DFT results

crystal	space group	system	method	result	observed
RuAl2	I4/mmm	-	r2SCAN	energy above hull 20 meV/atom; cohesive energy 5.24 eV/atom; states at Fermi level 0.04 per eV per atom; unenhanced Sommerfeld coefficient 0.24 mJ/(mol K²); density 6.26 g/cm³	RuAl2 (Fddd): density 6.206 g/cm³ (X-ray)
Li2Ba2Cd	Immm, no. 71	-	r2SCAN	energy above hull 21 meV/atom; cohesive energy 1.80 eV/atom; states at Fermi level 0.62 per eV per atom; unenhanced Sommerfeld coefficient 7.25 mJ/(mol K²); density 3.74 g/cm³	-
CsDyS2	P63/mmc	-	r²SCAN+rVV10	isochoric heat capacity (50 K) 36.4 J/(mol K); isochoric heat capacity (100 K) 66.4 J/(mol K); isochoric heat capacity (200 K) 88.4 J/(mol K); isochoric heat capacity (298 K) 94.4 J/(mol K); isochoric heat capacity (600 K) 98.4 J/(mol K); isochoric heat capacity (1000 K) 99.2 J/(mol K)	-
MgTiRhTl	F-43m	-	r2SCAN	lowest optical phonon at the zone centre (negative if imaginary) 142.4 cm⁻¹; mean linear thermal expansion coefficient at 300 K 14.84 10⁻⁶/K; mean Grüneisen parameter at 300 K 2.505; heat capacity at constant pressure at 300 K 96.32 J/(mol K); entropy at 298.15 K 142.12 J/(mol K)	-
CoNi3	I4/mmm, no. 139	-	PBEsol+DMFT	electronic heat capacity coefficient γ 109.92 mJ/(mol K²)	-
Ti4C2SSe	P-6m2, no. 187	-	PBEsol+DMFT	electronic heat capacity coefficient γ 4.936 mJ/(mol K²)	-
Mg2ZnO3	Cc, no. 9	-	r2SCAN	isochoric heat capacity (50 K) 12.0 J/(mol K); isochoric heat capacity (100 K) 37.8 J/(mol K); isochoric heat capacity (200 K) 84.6 J/(mol K); isochoric heat capacity (298 K) 111.6 J/(mol K); isochoric heat capacity (600 K) 138.0 J/(mol K); isochoric heat capacity (1000 K) 145.2 J/(mol K)	-
Li2PdAl	F-43m, no. 216	-	PBEsol	lowest optical phonon at the zone centre (negative if imaginary) 204.7 cm⁻¹; mean linear thermal expansion coefficient at 300 K 16.87 10⁻⁶/K; mean Grüneisen parameter at 300 K 1.456; heat capacity at constant pressure at 300 K 88.28 J/(mol K); entropy at 298.15 K 99.24 J/(mol K)	-
orthorhombic AgGaS2	-	-	r2SCAN	isochoric heat capacity (50 K) 32.0 J/(mol K); isochoric heat capacity (100 K) 56.4 J/(mol K); isochoric heat capacity (200 K) 82.0 J/(mol K); isochoric heat capacity (298 K) 90.8 J/(mol K); isochoric heat capacity (600 K) 97.2 J/(mol K); isochoric heat capacity (1000 K) 98.8 J/(mol K)	AgGaS2 (I-42d): heat capacity 97.6 J/(mol K) (292 K)
Rb2BiTeO6	R-3m	-	r2SCAN	energy above hull 46 meV/atom; cohesive energy 3.66 eV/atom; states at Fermi level 0.16 per eV per atom; unenhanced Sommerfeld coefficient 3.7 mJ/(mol K²); density 6.07 g/cm³; formation energy with spin-orbit coupling -1.298 eV/atom	-
ScNbCo	C2/m	-	r2SCAN	energy above hull 110 meV/atom; cohesive energy 5.15 eV/atom; states at Fermi level 0.73 per eV per atom; unenhanced Sommerfeld coefficient 5.16 mJ/(mol K²); density 6.35 g/cm³	-
SrLaMg10	Pmmm, no. 47	-	r2SCAN	energy above hull 30 meV/atom; cohesive energy 1.97 eV/atom; states at Fermi level 0.54 per eV per atom; unenhanced Sommerfeld coefficient 15.4 mJ/(mol K²); density 2.40 g/cm³	-
TaPdZn2	P4/mmm	-	r2SCAN	energy above hull 112 meV/atom; cohesive energy 4.01 eV/atom; states at Fermi level 0.37 per eV per atom; unenhanced Sommerfeld coefficient 3.48 mJ/(mol K²); density 11.69 g/cm³; formation energy with spin-orbit coupling -0.255 eV/atom	-
Fe2IrSi	F-43m, no. 216	-	r²SCAN, harmonic	ratio of the lowest phonon gap's upper edge to its lower (1 if there is no gap) by r2SCAN 1.33; zero-point energy by r2SCAN 40.7 meV per atom; vibrational entropy at 298 K by r2SCAN 107.6 J/(mol K)	-
WMo2O8	P-3m1, no. 164	+3% biaxial strain in the (0001) plane	PBEsol+DMFT	electronic heat capacity coefficient γ 11.62 mJ/(mol K²)	-
GeNb3O6	P6_3/mcm, no. 193	-	r2SCAN	energy above hull 294 meV/atom; cohesive energy 6.24 eV/atom; states at Fermi level 0.26 per eV per atom; unenhanced Sommerfeld coefficient 6.1 mJ/(mol K²); density 5.60 g/cm³	-
Ni4AuZn5	P4/mmm	-	r2SCAN	energy above hull 13 meV/atom; cohesive energy 3.18 eV/atom; states at Fermi level 0.32 per eV per atom; unenhanced Sommerfeld coefficient 7.5 mJ/(mol K²); density 10.14 g/cm³; formation energy with spin-orbit coupling -0.240 eV/atom	-
SbP	C2/m, no. 12	-	r²SCAN+rVV10	energy above hull 73 meV/atom; cohesive energy 3.10 eV/atom; states at Fermi level 0.16 per eV per atom; unenhanced Sommerfeld coefficient 0.76 mJ/(mol K²); density 4.93 g/cm³; formation energy with spin-orbit coupling 0.075 eV/atom	-
BaCr2(P2O7)2	P-1, no. 2	-	r²SCAN+U	isochoric heat capacity (50 K) 44 J/(mol K); isochoric heat capacity (100 K) 124 J/(mol K); isochoric heat capacity (200 K) 250 J/(mol K); isochoric heat capacity (298 K) 332 J/(mol K); isochoric heat capacity (600 K) 447 J/(mol K); isochoric heat capacity (1000 K) 491 J/(mol K)	-
Pd15AuIn4	P4/mmm	-	r2SCAN	energy above hull 23 meV/atom; cohesive energy 4.12 eV/atom; states at Fermi level 0.69 per eV per atom; unenhanced Sommerfeld coefficient 32.4 mJ/(mol K²); density 11.78 g/cm³; formation energy with spin-orbit coupling -0.396 eV/atom	-
Ba2OBr2	Ibam, no. 72	-	r²SCAN+rVV10	vibrational entropy (50 K) 42.0 J/(mol K); vibrational entropy (100 K) 96.5 J/(mol K); vibrational entropy (200 K) 168.0 J/(mol K); vibrational entropy (298 K) 214.0 J/(mol K); vibrational entropy (600 K) 299.0 J/(mol K); vibrational entropy (1000 K) 362.0 J/(mol K)	-
Sc4MgGa5	P4/mmm, no. 123	-	r2SCAN	energy above hull 96 meV/atom; cohesive energy 3.72 eV/atom; states at Fermi level 0.51 per eV per atom; unenhanced Sommerfeld coefficient 11.9 mJ/(mol K²); density 4.93 g/cm³	-
Co6BGe2	P-62m, no. 189	-	PBEsol+DMFT	electronic heat capacity coefficient γ 69.201 mJ/(mol K²)	-
Fe2GaC	P-6m2	-3% biaxial strain in the (10-10) plane, other dimensions held	PBEsol+DMFT	electronic heat capacity coefficient γ 25.776 mJ/(mol K²)	-
SrPdZn2Ga	Imm2, no. 44	-	r2SCAN	energy above hull 57 meV/atom; cohesive energy 2.81 eV/atom; states at Fermi level 0.37 per eV per atom; unenhanced Sommerfeld coefficient 4.35 mJ/(mol K²); density 6.54 g/cm³	-
AlCrRhO6	P4_2nm, no. 102	-	r2SCAN	vibrational entropy (50 K) 2.7 J/(mol K); vibrational entropy (100 K) 18.0 J/(mol K); vibrational entropy (200 K) 69.3 J/(mol K); vibrational entropy (298 K) 124.2 J/(mol K); vibrational entropy (600 K) 252.0 J/(mol K); vibrational entropy (1000 K) 360.0 J/(mol K)	-
Cu2HgGeTe2S2	Fmm2, no. 42	-	r2SCAN	isochoric heat capacity (50 K) 80.0 J/(mol K); isochoric heat capacity (100 K) 137.6 J/(mol K); isochoric heat capacity (200 K) 177.6 J/(mol K); isochoric heat capacity (298 K) 188.8 J/(mol K); isochoric heat capacity (600 K) 196.8 J/(mol K); isochoric heat capacity (1000 K) 198.4 J/(mol K)	-
Rb2MnI2Br4	I4/mmm, no. 139	-	r²SCAN+U+rVV10	energy above hull 119 meV/atom; states at Fermi level 0.32 per eV per atom; unenhanced Sommerfeld coefficient 6.84 mJ/(mol K²); density 4.44 g/cm³; formation energy with spin-orbit coupling -1.212 eV/atom	-
HfZrIr2Co2In2	P-4m2, no. 115	-0.8% biaxial strain in the (001) plane	PBEsol+DMFT	electronic heat capacity coefficient γ 45.952 mJ/(mol K²)	-
La4IrGe3	Pmm2, no. 25	-	r2SCAN	energy above hull 86 meV/atom; cohesive energy 5.18 eV/atom; states at Fermi level 0.76 per eV per atom; unenhanced Sommerfeld coefficient 14.32 mJ/(mol K²); density 7.62 g/cm³; formation energy with spin-orbit coupling -0.870 eV/atom	-
Pu2C3-type Lu2C3	-	-	r2SCAN	energy above hull 112 meV/atom; cohesive energy 6.67 eV/atom; states at Fermi level 0.23 per eV per atom; unenhanced Sommerfeld coefficient 2.70 mJ/(mol K²); density 10.13 g/cm³	density 9.88 g/cm³ (Pu2C3 type, X-ray density; prepared at 70 kbar, 1300 C, X-ray diffraction)
Ba2PtAu3Ga4	P-4m2, no. 115	-	r2SCAN	energy above hull 23 meV/atom; cohesive energy 3.82 eV/atom; states at Fermi level 0.52 per eV per atom; unenhanced Sommerfeld coefficient 12.1 mJ/(mol K²); density 9.95 g/cm³; formation energy with spin-orbit coupling -0.682 eV/atom	-